Simulation summary

formula  symmetry  case  theory  remark  result
(102) O<sub>5</sub>Te<sub>2</sub> surface  P2<sub>1</sub>  outermost layer O (out of TeO), subsurface Te (out of TeO), O (out of 3 O), O (out of TeO), Te (out of TeO), 2 O (out of 3 O), O (out of TeO), Te (out of TeO) and 3 O  r2SCAN  -  outward relaxation of surface O atoms relative to the slab center -0.09 Å
GeLaNRh<sub>2</sub>  Cmcm  -  r2SCAN  -  V<sub>zz</sub> at the Ge nucleus -4.42 ×10²¹ V/m²; asymmetry parameter of the electric field gradient at Ge 0.46; Ge quadrupolar coupling constant C<sub>Q</sub> (absolute value) 20.9 MHz; highest-frequency Ge NQR line 3.43 MHz; V<sub>zz</sub> at the N nucleus 3.46 ×10²¹ V/m²; asymmetry parameter of the electric field gradient at N 0.20
AgCoO<sub>2</sub>  P6<sub>3</sub>/mmc  F<sub>O</sub> center, 4e site at (0, 0, 0.09), most favorable growth conditions for the defect  r2SCAN with HSE06 band edges  further charges may be stable  defect formation energy E^f for a mid-gap Fermi level 1.04 eV
(100) AsCa<sub>2</sub>NZn surface  P2<sub>1</sub>/m  film thickness 19.0 Å  HSE06  -  calculated minimum direct energy gap 1.209 eV
MgNiO<sub>2</sub>  P4/mmm  temperature: 600 K  r2SCAN+U  -  frequency at which the normalised accumulated lattice thermal conductivity for 100 nm crystallites reaches 50% 190 cm⁻¹; frequency at which the normalised accumulated lattice thermal conductivity for 100 nm crystallites reaches 90% 392 cm⁻¹
Na4GaAl2Ge3O12Br  Cc  (010) surface  r2SCAN  -  surface ionization potential 6.19 eV
C13H12HgN8  P-1  -  r2SCAN+rVV10  -  effective mass of holes in a direction inclined at 18° to [110] 9.6 m0; effective mass of holes in a direction inclined at 11° to [1−10] 18 m0; hole effective mass m<sub>h</sub>* at 10° from the (001) normal 41 m0
LiHf2VF11  C2/m  -  r2SCAN+U  -  energy above the convex hull 1 meV/atom; crystallographic density D<sub>x</sub> 5.07 g cm⁻³; spin-orbit-corrected formation energy per atom -3.760 eV/atom